Q: What does r²SCAN give for Ba3PdCu [P21/m]?
A: The unscreened plasma energy of free electrons is 2.02 eV, the least unscreened plasma energy over polarisations is 1.74 eV, the lowest plasmon is 7.88 eV, the plasmonic quality −ε1/ε2 at 633 nm is 0.33, the sunlight absorbed by an opaque piece is 46 % and the daylight through a 10 nm film is 42 %.

Q: What does r²SCAN give for Ta5Nb4W [P4/mmm]?
A: The unscreened plasma energy of free electrons is 7.69 eV, the least unscreened plasma energy over polarisations is 6.43 eV, the lowest plasmon is 22.27 eV, the plasmonic quality −ε1/ε2 at 633 nm is 0.20, the sunlight absorbed by an opaque piece is 33 % and the daylight through a 10 nm film is 31 %.